Calculated properties

formula	space group	system	method	remark	result
Mg₃Pd₂Cu	P4/mmm	-	DFT (r2SCAN)	-	(ρλ)_max (worst transport axis) 9.51 ×10⁻¹⁶ Ω m²
Ni(111) on B2O3(01−11) (trigonal boria structure)	-	-	r²SCAN+rVV10	this method failed a lab check: a work of adhesion's change between two substrates	interfacial work of separation 0.68 J m-2; work of adhesion (capped at twice the metal surface energy) 0.68 J m-2; contact angle 136 deg
Cs₂UO₂Br₄	P2₁/c	positive charge carriers (holes)	r²SCAN with spin–orbit coupling	The holes are so heavy that they may hop rather than move in bands, which the calculation assumes	Seebeck coefficient α for a doping density of 1e+18/cm³ at 900 K 814 μV K⁻¹; Seebeck coefficient α for a doping density of 1e+19/cm³ at 900 K 616 μV K⁻¹; Seebeck coefficient α for a doping density of 1e+20/cm³ at 900 K 418 μV K⁻¹; Seebeck coefficient α for a doping density of 1e+21/cm³ at 900 K 220 μV K⁻¹
Y₂Pd₄AuGe₃	P4̄m2	-	DFT (r2SCAN)	-	unscreened Drude plasma frequency ħω_p 4.46 eV; lowest bare plasma energy over all polarisations 3.30 eV; lowest-energy plasmon 13.08 eV; plasmonic FOM (−Re ε/Im ε) at 633 nm 0.55; solar absorptivity of the opaque material 36 %; T_lum (film thickness 10 nm) 42 %